Calculated properties

compound  space group  system  functional  remark  result
AgRuO4  I41/a  (1 0 1) slab, O termination above O, Ru, O, O and Ag  r2SCAN  -  surface relaxation Δz of the outer O atoms (relative to the slab center, outward positive) 0.01 Å
Li2O  Fm-3m  O vacancy, in the growth that favours it most  r2SCAN with HSE06 band edges  further charges may be stable  formation energy with the Fermi level at midgap 0.89 eV
SrBiO2Br  Cmcm  missing strontium atom  DD-RSH-CAM  further charges may be stable  (4+/2+) charge transition level above the VBM 0.24 eV; (4+/2+) charge transition level below the CBM 5.03 eV; (2+/2-) charge transition level above the VBM 1.60 eV; (2+/2-) charge transition level below the CBM 3.67 eV
Rb5NaO2Te  P4/mmm  tellurium-site chlorine, substitution level 1/4  r2SCAN  doubtful: the moment doesn't fit the electron count, so bands are partly filled on this k-mesh  net μ_spin per cell 0.750 μ_B; largest on-site spin moment 0.012 μ_B
TiPd2  Immm  -  r2SCAN  -  formation energy per atom -0.65 eV per atom
MoO3(100)/orthorhombic BaTiO3(010) heterostructure  -  -  r2SCAN+rVV10 with HSE06 band edges  -  valence band offset Ev(MoO3) − Ev(BaTiO3) -2.16 eV; conduction band offset Ec(MoO3) − Ec(BaTiO3) -2.47 eV
V3Co3Ga2  R3m  -  r2SCAN  -  net spin moment 0.00 μB/atom
Sr-åkermanite (Sr2MgSi2O7)  P-421m  at 600 K  r2SCAN  -  frequency ω at which the normalized cumulative κL of 100 nm grains reaches 50% 66 1/cm; frequency ω at which the normalized cumulative κL of 100 nm grains reaches 90% 504 1/cm
Ba2MgSb2  P-3m1  -  HSE06  doubtful: it includes the strain energy of another functional's geometry  formation energy per atom -0.78 eV per atom
Ce2MnN3  Immm  double counting: fixed, bands: pbesol, kelvin: 600  PBEsol+DMFT at 600 K with a fixed double counting and no 4f levels on trivalent Ce, paramagnetic  -  gap in the paramagnetic DMFT spectral function 0.0 eV; maximum persistent local magnetic moment along one axis in the paramagnetic state (DMFT) 3.26 μ_B; maximum instantaneous local moment along a single axis (DMFT) 3.48 μ_B
La3As2Bi  P-3m1  -  PBEsol  -  formation energy per atom -1.36 eV per atom
C12H11N3  P21  -  r2SCAN+rVV10  -  C 2p PDOS per atom integrated over occupied states 2.8; centre of gravity of the occupied C 2p states with respect to the top of the valence band -4.85 eV; H 1s PDOS per atom integrated over occupied states 0.7; centre of gravity of the occupied H 1s states with respect to the top of the valence band -6.07 eV; N 2p PDOS per atom integrated over occupied states 3.1; centre of gravity of the occupied N 2p states with respect to the top of the valence band -5.20 eV
BaIrGa2  P63/mmc  (10-10) slab, slab thickness = 3.7 Å  r2SCAN  -  mean distance to the closest neighbouring atom 2.704 Å; separation of the film's two opposite outermost atomic planes 2.512 Å; shortest interatomic contact 2.509 Å
C16H12ClFO3S  P-1  -  r2SCAN+rVV10 shifted to the HSE06 gap  -  index of refraction at 589 nm along a principal axis tilted 30° from a 1.70; n(589 nm) nearly ⊥ ab 1.83; refractive index at 589 nm for light polarized at 45° to b 2.01
K4HClBr2  P2/m  +0.75% biaxial strain in the (001) plane  PBEsol  -  wavenumber of the lowest-lying optical phonon at the Brillouin zone centre (negative if imaginary) 44.94 1/cm; ⟨ε∞⟩ 2.608; mean long-wavelength refractive index 1.615
Li3AuTl2  P4/mmm  -  r2SCAN  -  shear modulus 21 GPa; tensile modulus 53 GPa
CsCl-type CsI  -  -  r2SCAN+rVV10  -  average Bader charge of Cs 0.81 e; average Bader charge of I -0.81 e
ordered TiGe1.5Si0.5  Pmma  -  r2SCAN  -  worst-axis resistivity scaling figure of merit ρ0 × λ 53.6 ×10⁻¹⁶ Ω m²
CePdGa6  P4/mmm  -  r2SCAN  -  shortest Ga–Ga bond length 2.39 Å; dNN(Pd–Ga) 2.57 Å; dNN(Ce–Ga) 3.31 Å
CaRuFeSi2  I-4m2  iron-site copper, substitution level 1/5  HSE06  doubtful: the average over energy may be far from the value at the Fermi level itself, and can even change the other way  density of electronic states g(E) within roughly 0.4 eV on either side of the Fermi level 0.410 states/eV per atom
C4H6N2O3  P212121  -  HSE06  -  calculated direct band gap 4.96 eV; calculated band gap with SOC 4.93 eV
KNa2Sn2Br7  Imm2  -  r2SCAN+rVV10  -  conduction-band density-of-states effective mass 0.70 m_0; effective density of states for electrons at T = 300 K 1.5e+19 per cm³; splitting between the lowest and second-lowest conduction bands 0.02 eV; effective mass of holes 0.19 m_0; hole density-of-states effective mass 0.57 m_0; valence-band effective DOS at 300 K 1.1e+19 per cm³
Cu2InAlSe4  I-4  -  r2SCAN  -  formation energy per atom -0.65 eV per atom
MnNi6Rh2  C2/m  -  r2SCAN  -  g(EF) 0.99 per eV per atom
MgLaAu2Zn2  P-3m1  -  rSCAN  -  density of electronic states g(E) within roughly 0.2 eV on either side of the Fermi level 0.565 states/eV per atom
TiWP2  P-3m1  neutral native titanium interstitial, 36-site supercell, all Δμ = 0 relative to the elemental phases  BEEF-vdW  -  defect formation enthalpy ΔHf 3.49 eV
Nb2TiN3  Immm  +3% biaxial strain in the (100) plane  r2SCAN  -  density of electronic states g(E) within roughly 0.2 eV on either side of the Fermi level 0.429 states/eV per atom; E(ε) − E(0) 30.99 meV/atom; average in-plane normal stress (+ tensile, − compressive) 15.41 GPa
Sc3Cu2Ge4  C2/m  -  r2SCAN  -  compression modulus 104 GPa
Sr3Co2IrO9  C2  -  r2SCAN+U  -  magnitude of the Co spin magnetic moment with spin-orbit coupling 2.81 μ_B; magnitude of the Ir spin magnetic moment with spin-orbit coupling 1.09 μ_B
HfNbBC  Cmcm  (0 1 0) slab  r2SCAN  -  surface energy 2.12 J/m2
Sc2GeO5  C2/c  -  r2SCAN with spin–orbit coupling  -  valence-band spin splitting Δv 0.00 meV; coefficient α of the SOC-induced valence-band spin splitting 0.00 eV Å; conduction band spin-splitting energy 0.00 meV; linear spin-splitting coefficient of the conduction band 0.00 eV Å
Ti2Rh6B  Fm-3m  -  BLYP  -  density of electronic states g(E) within roughly 0.2 eV on either side of the Fermi level 0.604 states/eV per atom